First-principles data

| Compound | Symmetry | Method | Result |
|---|---|---|---|
| Ta2Mo | Cmcm | PBEsol | cell volume V 201.1 Å³; number of atoms in the cell 12 |
| Cu3Bi | P63/mmc | r²SCAN | cell volume V (8 atoms) 128.0 Å³ |
| GeSb2Te4 | R3m | r2SCAN+rVV10 | cell volume V (hexagonal axes, 21 atoms) 653.9 Å³; volume per atom 31.14 Å³ |
| Rb2KNb3O9 | P3m1, #156 | SevenNet-0+D3(BJ) (machine-learned potential) | cell volume V 205.6 Å³; number of atoms in the cell 15 |
| CaFeNbO5 | Cc, #9 | PBE+U | cell volume V 442.2 Å³; number of atoms in the cell 32; volume per atom 13.82 Å³ |
| InBP2 | P3m1 | PBEsol | cell volume V 70.83 Å³; number of formula units Z 1 |
| Sn3SiGe4 | P-43m, #215 | PET-OMat-S (machine-learned potential) | cell volume V 222.5 Å³; number of formula units Z 1 |
| YBi2O4Cl | P4/mmm, #123 | PET-MAD-S 1.6 (machine-learned potential) | cell volume V (8 atoms) 133.9 Å³ |
| NbAu5 | P2/m, #10 | r²SCAN | cell volume V (Z = 1) 105.8 Å³ |
| TiRhZn | P-3m1 | r²SCAN | cell volume V (Z = 2) 86.50 Å³ |
| CuPt-ordered In2PAs | - | PW91 | cell volume V (hexagonal axes) 333.7 Å³; number of formula units Z 3; volume per atom 27.81 Å³ |
| RuTaO4 | Cmmm, #65 | PBEsol | cell volume V 133.0 Å³; number of atoms in the cell 12 |
| tungsten | Fd-3m, #227 | EAM (force field) | cell volume V (24 atoms) 405.7 Å³ |
| Rb2TaCl6 | Fm-3m, #225 | r²SCAN | cell volume V 1018 Å³; number of atoms in the cell 36 |
| BaZr3O4N2 | Cm, #8 | r²SCAN | cell volume V 351.6 Å³; number of formula units Z 2 |
| β-FeB | Pnma | LDA | cell volume V 60.29 Å³; number of formula units Z 4 |
| Nb5Cr4Fe | P4/mmm, #123 | r²SCAN | cell volume V 148.2 Å³; number of formula units Z 1 |
| zinc-blende cadmium selenide | - | PBEsol | cell volume V 225.9 Å³; number of formula units Z 4 |
| GaLuO3 | R3, #146 | MACE-MPA-0 (machine-learned potential) | cell volume V (hexagonal axes) 364.4 Å³; number of atoms in the cell 30; volume per atom 12.15 Å³ |
| NbPtCuNi3 | R3m, #160 | r²SCAN | cell volume V (hexagonal axes, 18 atoms) 221.6 Å³; volume per atom 12.31 Å³ |
| DyGa3Te4 | P2/m, #10 | r²SCAN | cell volume V (Z = 1) 256.8 Å³ |
| BaSiSe3 | C2/m, #12 | PET-MAD-S 1.6 (machine-learned potential) | cell volume V (Z = 4) 583.9 Å³ |
| BiCrTiO5 | C2/m, #12 | PBE+U | cell volume V 487.0 Å³; number of atoms in the cell 32 |
| HfTiGe2 | Amm2, #38 | PBEsol | cell volume V (8 atoms) 135.2 Å³; volume per atom 16.91 Å³ |
| mercury sulfide | P4_2/mnm, #136 | PET-OMat-S (machine-learned potential) | cell volume V (8 atoms) 227.3 Å³; volume per atom 28.41 Å³ |
| Ga3AsSb2 | P3m1 | PBE | cell volume V (Z = 1) 167.6 Å³ |
| TiCuZnGe | Pmmm, #47 | PBEsol | cell volume V 55.34 Å³; number of atoms in the cell 4 |
| Sn2CdIn | Fm-3m | PET-OMAD-S (machine-learned potential) | cell volume V 399.5 Å³; number of atoms in the cell 16; volume per atom 24.97 Å³ |
| Cs8Mg3Cd9Te4S12 | Pc | r2SCAN+rVV10 | cell volume V 2231 Å³; number of formula units Z 2; volume per atom 30.98 Å³ |
| ThTiCl8 | C2, #5 | r2SCAN+rVV10 | cell volume V (20 atoms) 564.2 Å³ |
| Nb2CuSi2 | Immm | r²SCAN | cell volume V (Z = 2) 145.0 Å³; volume per atom 14.50 Å³ |
| AsSe2 | C2, #5 | r2SCAN+D3(BJ) | cell volume V 637.0 Å³; number of formula units Z 8 |